DFT results

According to r²SCAN+rVV10, Cs₂AuNb₂Cl₅ (space group I4/mmm) has a magnetic moment of 0.00 μB/formula unit. At the DFT (r2SCAN) level, Sr2ZnSnN2 (space group P4mm) shows a magnetic moment of 0.00 μB/formula unit.